Simulation summary

[DFT-r2SCAN] Sc3Ni2In4 (P-6): G = 56.2 GPa, modulus of elasticity = 140 GPa, Poisson ratio = 0.25, volumetric mass density = 6.84 g cm⁻³, hydrostatic bulk modulus = 91.5 GPa, Ranganathan–Ostoja-Starzewski anisotropy index = 0.48
[DFT-r2SCAN] Ga3ZnTi5 (P6_3/mcm, No. 193): G = 78.7 GPa, modulus of elasticity = 195 GPa, Poisson ratio = 0.24, volumetric mass density = 6.01 g cm⁻³, hydrostatic bulk modulus = 124 GPa, Ranganathan–Ostoja-Starzewski anisotropy index = 0.15
[r²SCAN+U] Nb5CuLi4O10 (P-6m2, No. 187): G = 97 GPa, modulus of elasticity = 245 GPa
[DFT-r2SCAN] Ta3Se4 (P63/m): G = 50.4 GPa, modulus of elasticity = 126 GPa, Poisson ratio = 0.25, volumetric mass density = 9.38 g cm⁻³, hydrostatic bulk modulus = 79.7 GPa, Ranganathan–Ostoja-Starzewski anisotropy index = 0.53
[DFT-r2SCAN] RhLaBa2O6 (Fm-3m, No. 225): G = 48.3 GPa, modulus of elasticity = 129 GPa, Poisson ratio = 0.34, volumetric mass density = 6.50 g cm⁻³, hydrostatic bulk modulus = 133 GPa, Ranganathan–Ostoja-Starzewski anisotropy index = 1.8
[DFT-r2SCAN] ordered Zr2In0.5Ga0.5C (P-6m2, No. 187): G = 91.5 GPa, modulus of elasticity = 223 GPa, Poisson ratio = 0.22, volumetric mass density = 6.72 g cm⁻³, hydrostatic bulk modulus = 131 GPa, Ranganathan–Ostoja-Starzewski anisotropy index = 0.06
[DFT-r2SCAN] V6W5Al (Immm): G = 88.0 GPa, modulus of elasticity = 235 GPa, Poisson ratio = 0.34, volumetric mass density = 12 g cm⁻³, hydrostatic bulk modulus = 239 GPa, Ranganathan–Ostoja-Starzewski anisotropy index = 0.14
[DFT-r2SCAN] Sn3Au4Sb (I4/mmm, No. 139): G = 16.1 GPa, modulus of elasticity = 45.5 GPa, Poisson ratio = 0.41, volumetric mass density = 11.4 g cm⁻³, hydrostatic bulk modulus = 84.8 GPa, Ranganathan–Ostoja-Starzewski anisotropy index = 14
[DFT-r2SCAN] VLa3N5 (I4/mcm, No. 140): G = 58.4 GPa, modulus of elasticity = 153 GPa, Poisson ratio = 0.31, volumetric mass density = 6.60 g cm⁻³, hydrostatic bulk modulus = 130 GPa, Ranganathan–Ostoja-Starzewski anisotropy index = 0.39
[r²SCAN+U] CrMoO4 (I41md): G = 113 GPa, modulus of elasticity = 291 GPa
[DFT-r2SCAN] Pt12Mn3Nb (P4/mmm, No. 123): G = 94.0 GPa, modulus of elasticity = 249 GPa, Poisson ratio = 0.32, volumetric mass density = 17.8 g cm⁻³, hydrostatic bulk modulus = 235 GPa, Ranganathan–Ostoja-Starzewski anisotropy index = 0.39
[r²SCAN+rVV10] CaBaSb (P4/nmm, No. 129): G = 19.5 GPa, modulus of elasticity = 48.3 GPa, Poisson ratio = 0.24, volumetric mass density = 4.49 g cm⁻³, hydrostatic bulk modulus = 30.6 GPa, Ranganathan–Ostoja-Starzewski anisotropy index = 0.56
[DFT-r2SCAN] Al2Ni3Sc (P6/mmm, No. 191): G = 92.3 GPa, modulus of elasticity = 228 GPa, Poisson ratio = 0.24, volumetric mass density = 5.51 g cm⁻³, hydrostatic bulk modulus = 144 GPa, Ranganathan–Ostoja-Starzewski anisotropy index = 0.04
[r²SCAN+U] C-type chromium(III) metaphosphate (Cc, No. 9): G = 54.9 GPa, modulus of elasticity = 128 GPa, Poisson ratio = 0.16, volumetric mass density = 3.09 g cm⁻³, hydrostatic bulk modulus = 62.2 GPa, Ranganathan–Ostoja-Starzewski anisotropy index = 0.34
[DFT-r2SCAN] GaAuPd2 (P4/mmm, No. 123): G = 43.5 GPa, modulus of elasticity = 120 GPa, Poisson ratio = 0.38, volumetric mass density = 13.1 g cm⁻³, hydrostatic bulk modulus = 165 GPa, Ranganathan–Ostoja-Starzewski anisotropy index = 0.87
[r²SCAN+U] Mg2VO3 (P-3m1): G = 125 GPa, modulus of elasticity = 303 GPa, Poisson ratio = 0.21, volumetric mass density = 4.28 g cm⁻³, hydrostatic bulk modulus = 172 GPa, Ranganathan–Ostoja-Starzewski anisotropy index = 0.03
[r²SCAN+rVV10] CuSr8N2 (C2/m, No. 12): G = 3.8 GPa, modulus of elasticity = 10.2 GPa, Poisson ratio = 0.35, volumetric mass density = 2.82 g cm⁻³, hydrostatic bulk modulus = 11.4 GPa, Ranganathan–Ostoja-Starzewski anisotropy index = 4.6
[DFT-r2SCAN] PdSbAs (P2_13, No. 198): G = 47.1 GPa, modulus of elasticity = 123 GPa, Poisson ratio = 0.31, volumetric mass density = 8.13 g cm⁻³, hydrostatic bulk modulus = 108 GPa, Ranganathan–Ostoja-Starzewski anisotropy index = 0.62
[DFT-r2SCAN] RuYLa2O6 (P2_1/c, No. 14): G = 56 GPa, modulus of elasticity = 152 GPa
[r²SCAN+rVV10] C3H6ClN3O4 (Cmc2_1, No. 36): G = 10.3 GPa, modulus of elasticity = 26.3 GPa, Poisson ratio = 0.28, volumetric mass density = 1.85 g cm⁻³, hydrostatic bulk modulus = 19.8 GPa, Ranganathan–Ostoja-Starzewski anisotropy index = 0.24
[DFT-r2SCAN] δ′-Ti2N (I41/amd): G = 115 GPa, modulus of elasticity = 289 GPa
[DFT-r2SCAN] AlCoV2 (I4/mmm, No. 139): G = 102 GPa, modulus of elasticity = 258 GPa, Poisson ratio = 0.26, volumetric mass density = 6.18 g cm⁻³, hydrostatic bulk modulus = 181 GPa, Ranganathan–Ostoja-Starzewski anisotropy index = 0.40
[DFT-r2SCAN] Mn8Ge (Fmmm, No. 69): G = 36 GPa, modulus of elasticity = 94 GPa
[DFT-r2SCAN] Al9Co2Sr (P6/mmm, No. 191): G = 67.3 GPa, modulus of elasticity = 162 GPa, Poisson ratio = 0.20, volumetric mass density = 3.58 g cm⁻³, hydrostatic bulk modulus = 91.1 GPa, Ranganathan–Ostoja-Starzewski anisotropy index = 0.09 [lab value: density 3.49 g/cm³ (single crystal, measured density)]
[r²SCAN+rVV10] Al5CoGd (Cmcm, No. 63): G = 24 GPa, modulus of elasticity = 65 GPa
[DFT-r2SCAN] IrTbGe (Pnma, No. 62): G = 68.0 GPa, modulus of elasticity = 176 GPa, Poisson ratio = 0.30, volumetric mass density = 12.5 g cm⁻³, hydrostatic bulk modulus = 145 GPa, Ranganathan–Ostoja-Starzewski anisotropy index = 0.41
[r²SCAN+D4] 1T-HfTe2 (P-3m1): G = 19 GPa, modulus of elasticity = 45 GPa
[DFT-r2SCAN] GaIrFeTa (F-43m, No. 216): G = 80.5 GPa, modulus of elasticity = 216 GPa, Poisson ratio = 0.34, volumetric mass density = 14.4 g cm⁻³, hydrostatic bulk modulus = 225 GPa, Ranganathan–Ostoja-Starzewski anisotropy index = 1.2
[r²SCAN+rVV10] InMnYSe3 (Cmcm, No. 63): G = 11.9 GPa, modulus of elasticity = 31.7 GPa, Poisson ratio = 0.33, volumetric mass density = 5.18 g cm⁻³, hydrostatic bulk modulus = 29.0 GPa, Ranganathan–Ostoja-Starzewski anisotropy index = 14
[DFT-r2SCAN] SnZr8 (I4/mmm, No. 139): G = 40.5 GPa, modulus of elasticity = 107 GPa, Poisson ratio = 0.32, volumetric mass density = 6.83 g cm⁻³, hydrostatic bulk modulus = 97.3 GPa, Ranganathan–Ostoja-Starzewski anisotropy index = 0.96
[DFT-r2SCAN] PbS3O10 (Pbcn, No. 60): G = 14.4 GPa, modulus of elasticity = 37.0 GPa, Poisson ratio = 0.28, volumetric mass density = 4.00 g cm⁻³, hydrostatic bulk modulus = 28.0 GPa, Ranganathan–Ostoja-Starzewski anisotropy index = 0.37
[DFT-r2SCAN] AlAg2Mg3 (P4/mmm, No. 123): G = 23.5 GPa, modulus of elasticity = 63.0 GPa, Poisson ratio = 0.34, volumetric mass density = 4.76 g cm⁻³, hydrostatic bulk modulus = 64.7 GPa, Ranganathan–Ostoja-Starzewski anisotropy index = 10